When CsNaPdI₂Br₄ [I4̄m2] is calculated with rev-vdW-DF2, the cell volume is 612.2 Å³ and the number of formula units Z is 2.

We ran DFT (r2SCAN) on CaZn [Cmcm] and found that its volume of the conventional unit cell is 209.1 Å³ and its number of formula units Z is 4.

When caesium iodide (CsI) [P6₃/mmc] is calculated with DFT (r2SCAN), the unit cell volume is 235.8 Å³ and the number of atoms in the cell is 4.

We ran r2SCAN+rVV10 on Bi2SbTe3 [P-3m1] and found that its unit-cell volume (Z = 2) is 410.0 Å³ and its volume per atom is 34.17 Å³.

We ran DFT (r2SCAN) on Na2PbSe2 [P-3m1] and found that its volume of the unit cell is 136.4 Å³ and its number of atoms in the cell is 5.

We ran r2SCAN+rVV10 on HgBeSe₂ [P4₂/m] and found that its conventional cell volume (Z = 2) is 215.0 Å³ and its volume per atom is 26.88 Å³.

When CuSiAsS [R3m] is calculated with DFT (PBEsol), the volume of the unit cell (hexagonal axes) is 224.5 Å³, the number of atoms in the cell is 12 and the volume per atom is 18.71 Å³.

When Cs₂TlBiBr₆ [Fm3̄m] is calculated with DFT (PBE), the unit cell volume (40 atoms) is 1769 Å³.

We ran DFT (r2SCAN) on CoV [Pm3̄m] and found that its cell volume V (Z = 1) is 24.11 Å³ and its volume per atom is 12.06 Å³.

When ScAl3O6 [Pna21] is calculated with hybrid DFT (HSE06), the unit cell volume (Z = 4) is 391.6 Å³.

When wurtzite CdSe [P63mc] is calculated with rSCAN, the unit-cell volume is 115.0 Å³ and the number of formula units Z is 2.

We ran vdW-DF3-opt2 on LiCdI₃ [P3m1] and found that its volume of the unit cell is 170.1 Å³, its number of formula units Z is 1 and its volume per atom is 34.02 Å³.

When CoCuAl₅ [R3m] is calculated with DFT (PBEsol), the unit cell volume (hexagonal axes, Z = 3) is 297.1 Å³ and the volume per atom is 14.15 Å³.

When NaMnTi3O8 [Cm] is calculated with PBE+U, the cell volume V (Z = 2) is 300.8 Å³.

We ran DFT (r2SCAN) on Sc7ThN8 [P4/mmm] and found that its conventional cell volume is 197.0 Å³ and its number of atoms in the cell is 16.

We ran optB88-vdW on YAgCu [I4mm] and found that its unit-cell volume is 116.7 Å³ and its number of formula units Z is 2.